monoclinic Na₂Nb₆O₂₄TiTl₁₂ (C2/m, monoclinic)
functional: an independent-particle absorption spectrum (r2SCAN, shifted to HSE06's gap)
computed absorption onset offset E_onset − Eg: 0.32 eV
birefringence value (Δn) at λ = 589 nm: 0.079
589 nm refractive index: 2.17